DFT results

Ce2I2NiSi (P3m1) | r²SCAN+rVV10 | site-projected magnetic moment of Ni -0.17 Bohr magnetons
CuHgMn2Zn6Zr2 (R3m), 1/1 SL | AM05 | calculated band gap 0.00 eV
Fe2Se4V (C2/m) | r²SCAN+rVV10 | magnetic moment 0.00 μB per atom
Al3InLa3Mg2Y3 (Imm2) | PET-OMat-S (machine-learned potential) | v_t (polycrystal) 2.467 km s⁻¹ | Debye characteristic temperature from elastic data 271.6 K
GeSiC2 (P-6m2), at 1.5 GPa | r²SCAN+D3(BJ) (remark: without LO-TO splitting) | ω_max(Γ) 950 cm^-1
Ca2NF (Fd-3m), N vacancy | HSE | transition level ε(+2/+3) measured from the VBM 0.10 eV | transition level ε(+2/+3) measured down from the CBM 2.89 eV
YBiPuO2 (I4mm) | r²SCAN | minimum Y–O interatomic distance 2.24 Å | minimum Pu–O interatomic distance 2.30 Å | minimum Bi–Pu interatomic distance 3.52 Å
Ir4ScSr (F-43m) | r²SCAN | calculated fundamental gap including spin–orbit effects 0.00 eV
PaS6Tl3V2 (C2/m) | r²SCAN | unsigned on-site spin magnetic moment (V, w/ SOC) 2.25 Bohr magnetons
GeSnTe2(11-20) slab (R3m) | r²SCAN | surface energy per unit area 0.29 J m⁻²
ErAu2 contact to α-Ga2O3(0001) | r²SCAN with HSE06 band edges (remark: this method failed its lab check; 4f levels left out) | n-type Schottky barrier -0.13 eV | p-type Schottky barrier 4.75 eV
Ag2BaSn (R-3m) | r²SCAN | maximum ρλ over the transport axes 61.3 ×10⁻¹⁶ Ω m²